Q: What does DFT-HSE06 give for InAl4P4As (space group R3m)?
A: The unit cell volume (hexagonal axes) is 658.9 Å³ and the number of formula units Z is 3.